Computed values

Ca6AgGa5 (Cmmm); r2SCAN+rVV10; mean density of states in a window of roughly ±0.4 eV centred on E_F: 0.441 states/eV per atom
RbAgMg2Sb2 (P4mm, No. 99); DFT-LDA; mean density of states in a window of roughly ±0.4 eV centred on E_F: 0.205 states/eV per atom
Ta6MoC7 (C2/m), V substituting for Ta (site 1 of 3), 1 in 18; HSE06 hybrid DFT; mean density of states in a window of roughly ±0.4 eV centred on E_F: 0.260 states/eV per atom
ScCoGeC (Pmc2_1, No. 26); HSE06 hybrid DFT; mean density of states in a window of roughly ±0.4 eV centred on E_F: 0.364 states/eV per atom
La3Rh9B2Ge (P-3m1, No. 164), neutral boron monovacancy, 30-atom supercell; r2SCAN meta-GGA; mean density of states in a window of roughly ±0.4 eV centred on E_F: 0.702 states/eV per atom
Ag12InSn2 (I4/m, No. 87); SCAN+rVV10; mean density of states in a window of roughly ±0.4 eV centred on E_F: 0.258 states/eV per atom
CrPt2Ni (I-4m2); TASK; mean density of states in a window of roughly ±0.4 eV centred on E_F: 1.023 states/eV per atom; degree of spin polarisation around E_F: -23.75 %; highest spin magnetic moment among all atomic sites: 3.440 Bohr magnetons
CrRu2In (R-3m, No. 166); HSE06 hybrid DFT (remark: not the ground state); mean density of states in a window of roughly ±0.4 eV centred on E_F: 0.484 states/eV per atom; degree of spin polarisation around E_F: -14.27 %; highest spin magnetic moment among all atomic sites: 3.260 Bohr magnetons